{"formula": "double perovskite Ba2TmNbO6", "case": "Tm_Ba defect", "xc": "r²SCAN with HSE06 band edges", "remark": "further charges may be stable; 4f levels left out", "ε(1+/0) − E_v [eV]": 3.91, "E_c − ε(1+/0) [eV]": 0.59}
{"formula": "tetragonal Ba3TiS5", "sg": "I4/mcm, no. 140", "case": "N_S defect, site 16l at 0.15 0.65 0.35", "xc": "HSE06", "ε(1+/1-) − E_v [eV]": 0.49, "E_c − ε(1+/1-) [eV]": 1.72}
{"formula": "Sr2CuO2Br", "sg": "R-3m", "case": "Sr on Cu's site", "xc": "HSE06", "ε(1+/0) − E_v [eV]": 3.42, "E_c − ε(1+/0) [eV]": 0.77, "ε(0/1-) − E_v [eV]": 3.79, "E_c − ε(0/1-) [eV]": 0.40}
{"formula": "MgCdGe2As4", "sg": "I-4", "case": "Cd vacancy", "xc": "r²SCAN+rVV10 with HSE06 band edges", "remark": "further charges may be stable", "ε(2+/1-) − E_v [eV]": 0.09, "E_c − ε(2+/1-) [eV]": 1.03, "ε(1-/2-) − E_v [eV]": 0.24, "E_c − ε(1-/2-) [eV]": 0.87}
{"formula": "monoclinic BiIn2GaS6", "sg": "P21/m, no. 11", "case": "N_S defect, site 2e at 0.46 0.25 0.73", "xc": "r²SCAN+rVV10 with HSE06 band edges", "remark": "further charges may be stable", "ε(3+/1-) − E_v [eV]": 0.50, "E_c − ε(3+/1-) [eV]": 2.22}
{"formula": "monoclinic YMo2SbO9", "sg": "C2/c, no. 15", "case": "N_O defect, site 8f at 0.19 0.41 0.92", "xc": "r²SCAN with HSE06 band edges", "ε(0/1-) − E_v [eV]": 1.69, "E_c − ε(0/1-) [eV]": 2.54}
{"formula": "C", "sg": "Fd-3m", "case": "Al on C's site next to P on C's site", "xc": "r2SCAN", "ε(2+/1+) − E_v [eV]": -0.19, "ε(1+/0) − E_v [eV]": 0.35, "ε(0/2-) − E_v [eV]": 4.64}
{"formula": "monoclinic Sr2Si2Se5", "sg": "P21/c, no. 14", "case": "As_Se defect, site 4e at 0.09 0.08 0.94", "xc": "r²SCAN+rVV10 with HSE06 band edges", "ε(1+/0) − E_v [eV]": 0.92, "E_c − ε(1+/0) [eV]": 1.93, "ε(0/1-) − E_v [eV]": 0.94, "E_c − ε(0/1-) [eV]": 1.91}